Formula	Space group	Theory	Remark	Result
CaCoSi3	Cmmm	r2SCAN	-	volume of the conventional unit cell (Z = 4) 333.0 Å³
yttrium mononitride (YN)	P$\bar{6}$m2	WC	-	volume of the conventional unit cell 28.98 Å³; number of atoms in the cell 2
AuCl$_2$Na	C2/m	HSE06+D3	-	volume of the conventional unit cell (Z = 2) 198.5 Å³
NbO$_{12}$P$_3$Zr	R3c	r2SCAN	-	volume of the conventional unit cell (hexagonal axes, Z = 6) 1514 Å³
Ir$_2$Ti$_2$Y	I4/mmm	PET-OMat-S (machine-learned potential)	-	volume of the conventional unit cell (10 atoms) 193.9 Å³
Ag$_2$PdZn$_2$	R$\bar{3}$m	r2SCAN+SOC	-	volume of the conventional unit cell (hexagonal axes) 228.8 Å³; number of formula units Z 3
As$_4$BSb$_3$	Amm2	PBEsol	-	volume of the conventional unit cell (16 atoms) 364.3 Å³
ScIn3Al2N6	Cm	PET-OMat-S (machine-learned potential)	-	volume of the conventional unit cell 332.7 Å³; number of atoms in the cell 24
Mg$_7$Nd	Fm$\bar{3}$m	PBE	-	volume of the conventional unit cell 818.6 Å³; number of formula units Z 4; volume per atom 25.58 Å³
half-Heusler HfPtGe	F-43m	PBE	-	volume of the conventional unit cell 236.9 Å³; number of formula units Z 4
GePbPt$_5$	P4/mmm	r2SCAN	-	volume of the conventional unit cell (Z = 1) 118.2 Å³
NSTa	P4/nmm	r2SCAN	-	volume of the conventional unit cell 76.86 Å³; number of formula units Z 2
potassium metaantimonate (KSbO$_3$)	R$\bar{3}$	r2SCAN	-	volume of the conventional unit cell (hexagonal axes) 461.7 Å³; number of formula units Z 6
AsMgTl	P4/nmm	PBEsol	-	volume of the conventional unit cell (Z = 2) 146.7 Å³
C$_5$Si$_4$Sn	I$\bar{4}$	GFN1-xTB (tight binding)	-	volume of the conventional unit cell 231.7 Å³; number of atoms in the cell 20; volume per atom 11.59 Å³
Cu$_2$Se$_3$	P2/m	r2SCAN+rVV10	-	volume of the conventional unit cell 394.2 Å³; number of atoms in the cell 20
CrB-type CoY	-	r2SCAN	-	volume of the conventional unit cell (8 atoms) 167.2 Å³
Bi$_2$CaGa$_2$	R$\bar{3}$m	r2SCAN	-	volume of the conventional unit cell (hexagonal axes, 15 atoms) 449.8 Å³
KLuTe$_2$	R$\bar{3}$m	PBE	-	volume of the conventional unit cell (hexagonal axes, Z = 3) 420.4 Å³
magnesium zirconium trioxide (MgZrO$_3$)	P4mm	PBEsol	-	volume of the conventional unit cell 69.62 Å³; number of formula units Z 1
Mo₃ReS₈	P-6m2	GFN1-xTB (tight binding)	doubtful: it relaxed to a cell whose proportions differ from the given one's by over 8%	volume of the conventional unit cell (12 atoms) 213.0 Å³; volume per atom 17.75 Å³
Cd$_4$Mg$_3$S$_2$Se$_5$	R3m	r2SCAN	-	volume of the conventional unit cell (hexagonal axes, Z = 3) 888.0 Å³
Pd$_4$Si	P4/nbm	r2SCAN	-	volume of the conventional unit cell (10 atoms) 150.2 Å³
In$_2$Mg$_5$Ti	Amm2	r2SCAN	-	volume of the conventional unit cell (16 atoms) 339.4 Å³